Calculated properties

Crystal  Space group  Case  Theory  Remark  Result
Mg₂CdO₃  P3̄m1  N_O defect, Wyckoff position 2d (1/3, 2/3, 0.81)  r²SCAN with HSE06 band edges  -  (0/-1) thermodynamic transition level above the valence band edge 1.97 eV; (0/-1) thermodynamic transition level below the conduction band edge 1.68 eV
kesterite-type Ag₂ZnGeSe₄  -  Hᵢ defect  DFT-HSE06  -  (+1/0) thermodynamic transition level above the valence band edge 1.25 eV; (+1/0) thermodynamic transition level below the conduction band edge 0.01 eV
β-Ga2O3  C2/m  S on O's site next to interstitial H  PBE0  -  (+3/+1) thermodynamic transition level above the valence band edge 1.67 eV
IGZO (ZnInGaO₄)  R3m  W_Zn defect  r²SCAN with HSE06 band edges  further charges may be stable  (+4/+3) thermodynamic transition level above the valence band edge 2.08 eV
Ca2CuZn2P3  P63/mmc  O on P's site, site 4f at 1/3 2/3 0.07  r²SCAN with HSE06 band edges  further charges may be stable  (+1/-1) thermodynamic transition level above the valence band edge 0.09 eV; (+1/-1) thermodynamic transition level below the conduction band edge 0.80 eV
magnesium carbodiimide (MgCN₂)  R3̄m  O_N defect  r²SCAN with HSE06 band edges  -  (+1/0) thermodynamic transition level above the valence band edge 3.04 eV; (+1/0) thermodynamic transition level below the conduction band edge 2.05 eV; (0/-1) thermodynamic transition level above the valence band edge 3.18 eV; (0/-1) thermodynamic transition level below the conduction band edge 1.90 eV; (-1/-2) thermodynamic transition level above the valence band edge 4.51 eV; (-1/-2) thermodynamic transition level below the conduction band edge 0.57 eV
magnesium orthotellurate (Mg₃TeO₆)  R3  Oᵢ defect  r²SCAN with HSE06 band edges  -  (-1/-2) thermodynamic transition level above the valence band edge 4.46 eV; (-1/-2) thermodynamic transition level below the conduction band edge 0.58 eV
amorphous Zr2Al2O7  -  H on O's site, mean over sites  DFT-r2SCAN  the same calculation in HSE06 failed its lab check; a learned potential made the glass  (+1/0) thermodynamic transition level above the valence band edge 3.63 eV; (0/-1) thermodynamic transition level above the valence band edge 3.76 eV; (+1/-1) thermodynamic transition level above the valence band edge 3.69 eV
MgZnS₂  P4̄m2  S_Zn defect  r²SCAN with HSE06 band edges  -  (-1/-2) thermodynamic transition level above the valence band edge 2.28 eV; (-1/-2) thermodynamic transition level below the conduction band edge 1.53 eV
Sn₆SiO₈  F4̄3m  V_O defect, site multiplicity 16, Wyckoff letter e, coordinates 0.9 0.9 0.9  DD-RSH-CAM  The perfect crystal gains by a distortion that a defect or a carrier set off in another calculation, so it is probably unstable at 0 K, and these numbers are for the undistorted form  (-1/-2) thermodynamic transition level above the valence band edge 2.30 eV; (-1/-2) thermodynamic transition level below the conduction band edge 0.40 eV
CaAl2Si2-type BaMg₂As₂  -  V_As defect  DFT-HSE06  further charges may be stable  (+3/+2) thermodynamic transition level above the valence band edge 0.01 eV; (+3/+2) thermodynamic transition level below the conduction band edge 1.66 eV; (+2/+1) thermodynamic transition level above the valence band edge 0.45 eV; (+2/+1) thermodynamic transition level below the conduction band edge 1.22 eV; (+1/0) thermodynamic transition level above the valence band edge 1.64 eV; (+1/0) thermodynamic transition level below the conduction band edge 0.03 eV
M-type holmium orthotantalate  -  Zr_Ho defect  r²SCAN with HSE06 band edges  4f levels left out  (+1/0) thermodynamic transition level above the valence band edge 4.72 eV; (+1/0) thermodynamic transition level below the conduction band edge 1.00 eV
CaB₅O₈(OH)·H₂O  P2₁/c  Li_Ca defect  DD-RSH-CAM  further charges may be stable  (0/-1) thermodynamic transition level above the valence band edge 2.94 eV; (0/-1) thermodynamic transition level below the conduction band edge 7.20 eV
baddeleyite-type hafnium(IV) oxide  -  (S_O–Fᵢ) defect complex  DFT-HSE06  S_O–F_i(+6) can rearrange into a lower defect; S_O–F_i(+6) may not be converged; S_O–F_i(+5) can rearrange into a lower defect; the host may rearrange around S_O–F_i(+5); S_O–F_i(+5) may not be converged; S_O–F_i can rearrange into a lower defect  (+6/+5) thermodynamic transition level above the valence band edge 0.36 eV; (+6/+5) thermodynamic transition level below the conduction band edge 5.33 eV
Ca₂Zr₃O₈  C2/m  Ca_Zr defect, position 2a, x/a = 0, y/b = 0, z/c = 0  r²SCAN with HSE06 band edges  further charges may be stable  (-1/-2) thermodynamic transition level above the valence band edge 1.39 eV; (-1/-2) thermodynamic transition level below the conduction band edge 4.00 eV
c-boron monoarsenide  -  (C_As–V_B) defect complex  DFT-HSE06  -  (0/-1) thermodynamic transition level above the valence band edge 0.59 eV; (0/-1) thermodynamic transition level below the conduction band edge 1.23 eV; (-1/-2) thermodynamic transition level above the valence band edge 1.11 eV; (-1/-2) thermodynamic transition level below the conduction band edge 0.71 eV; (-2/-3) thermodynamic transition level above the valence band edge 1.55 eV; (-2/-3) thermodynamic transition level below the conduction band edge 0.28 eV
BaAgSF  P4/nmm  V_S defect  DD-RSH-CAM  further charges may be stable  (+2/+1) thermodynamic transition level above the valence band edge 1.50 eV; (+2/+1) thermodynamic transition level below the conduction band edge 1.86 eV; (+1/0) thermodynamic transition level above the valence band edge 1.51 eV; (+1/0) thermodynamic transition level below the conduction band edge 1.85 eV
W₂MoSe₆  P6̄m2  Nb_Mo defect  r²SCAN+rVV10 with HSE06 band edges  -  (0/-1) thermodynamic transition level above the valence band edge 0.11 eV; (0/-1) thermodynamic transition level below the conduction band edge 1.42 eV
rutile tin(IV) oxide  P4₂/mnm  (N_O–Zn_Sn) defect complex  DFT-r2SCAN  N_O–Zn_Sn(+5) may not be converged  (+5/+3) thermodynamic transition level above the valence band edge -0.91 eV
diantimony trisulfide (Sb₂S₃)  P1̄  F_S defect, 2i site at (0.06, 0.09, 0.38)  DFT-HSE06  -  (+1/0) thermodynamic transition level above the valence band edge 1.50 eV; (+1/0) thermodynamic transition level below the conduction band edge 0.94 eV; (0/-1) thermodynamic transition level above the valence band edge 1.65 eV; (0/-1) thermodynamic transition level below the conduction band edge 0.79 eV
SrMgP₃O₂N₅  P2₁/c  Al_Mg defect  DD-RSH-CAM  further charges may be stable  (+1/-1) thermodynamic transition level above the valence band edge 5.80 eV; (+1/-1) thermodynamic transition level below the conduction band edge 1.14 eV
CaB₄S₇  Pmn2₁  V_B defect, 4b (0.25, 0.17, 0.39)  r²SCAN with HSE06 band edges  further charges may be stable  (+3/+2) thermodynamic transition level above the valence band edge 0.22 eV; (+3/+2) thermodynamic transition level below the conduction band edge 3.56 eV; (+2/+1) thermodynamic transition level above the valence band edge 0.69 eV; (+2/+1) thermodynamic transition level below the conduction band edge 3.08 eV; (+1/-1) thermodynamic transition level above the valence band edge 1.05 eV; (+1/-1) thermodynamic transition level below the conduction band edge 2.72 eV
α-Al2O3  R-3c  F on O's site next to Ge on Al's site  DFT-HSE06  -  (+2/0) thermodynamic transition level above the valence band edge 4.60 eV; (+2/0) thermodynamic transition level below the conduction band edge 3.50 eV